Within r2SCAN, orthorhombic scandium palladium gallium silicide (Sc2Pd4GaSi) (space group Amm2) is found to have a ΔHf of -0.9 eV/atom.